Simulation summary

With PBEsol, quasi-harmonic to first order, at constant pressure, with the electrons' part, if any, we obtain for monoclinic sodium zirconium titanium nitride NaZr3TiN5 (C2/m, monoclinic) a Cp at 300 K (PBEsol) of 201 J/(mol K).

With PBEsol, quasi-harmonic to first order, at constant pressure, we obtain for Ag6CdZn (Fm-3m) a Cp at 300 K (PBEsol) of 205.6 J/(mol K).